Compound; Space group; Theory; Result
W2P; I4/mcm; PET-OMat-S (machine-learned potential); volume of the unit cell (Z = 4) 173.6 Å³
B2 ScRu; Pm-3m; PET-MAD-S 1.6 (machine-learned potential); "volume of the unit cell 32.62 Å³; number of formula units Z 1"